| crystal | space group | method | m*_DOS (electrons) [mₑ] | 300 K effective density of conduction-band states NC [cm⁻³] | energy of the next conduction band above the lowest one [eV] | hole effective mass mh* [mₑ] | effective hole mass for density of states calculations [mₑ] | hole effective density of states (Nv) at 300 K [cm⁻³] |
|---|---|---|---|---|---|---|---|---|
| K2SiS4 | C2/m | r²SCAN+rVV10 | 1.4 | 4.3e+19 | 0.47 | 1.4 | 4.3 | 2.2e+20 |
| CdBeS2 | I-42d | r²SCAN | 0.29 | 3.9e+18 | 0.45 | 0.87 | 0.95 | 2.3e+19 |
| Na3TmSc2Se6 | C2/m | r²SCAN | 1.7 | 5.4e+19 | 0.19 | 0.64 | 1.4 | 4.1e+19 |
| Li3Sm3ZrSe8 | R-3m | r²SCAN+rVV10 | 0.57 | 1.1e+19 | 0.12 | 0.78 | 2.0 | 7.3e+19 |